Calculations on CaZn$_2$As$_2$ (P$\bar{3}$m1, no. 164) with DFT-r2SCAN yield an electronic permittivity by r2SCAN of 10.80.